compound & space group & functional & result \\
\hline
YPt2PbP & P4/nmm & DFT-PBEsol & unit cell volume 198.9 Å³; number of atoms in the cell 10 \\
Ti10C9Bi & P3m1, #156 & DFT-r2SCAN & cell volume (Z = 1) 224.0 Å³ \\
BiCsCl4 & C2/c, #15 & r²SCAN+rVV10 & unit-cell volume 839.8 Å³; number of formula units Z 4; volume per atom 34.99 Å³ \\
Zn2CuAg & Pmmn, #59 & optB86b-vdW & unit-cell volume (Z = 2) 114.1 Å³ \\
Na4Sc3NpS8 & R-3m & DFT-r2SCAN & volume of the unit cell (hexagonal axes) 1013 Å³; number of atoms in the cell 48 \\
Sc2NbO5 & Cmcm & DFT-r2SCAN & cell volume 421.4 Å³; number of atoms in the cell 32 \\
PtReHf2 & Cmmm, #65 & BEEF-vdW & conventional cell volume (Z = 2) 144.1 Å³ \\
ZnCo2Lu3 & P4/mmm, #123 & BEEF-vdW & unit cell volume 114.2 Å³; number of atoms in the cell 6 \\